Simulation summary

Crystal, Symmetry, Method, Result
IrAu2Sn4 intermetallic, C2/m, r2SCAN, resistivity times mean free path along worst axis 24.4 ×10⁻¹⁶ Ω m²
Fe5Co2, P-1, r2SCAN, elastic constant (C11) 346 GPa; elastic constant (C12) 112 GPa; elastic constant (C13) 116 GPa; elastic constant (C22) 354 GPa; elastic constant (C23) 126 GPa; elastic constant (C33) 356 GPa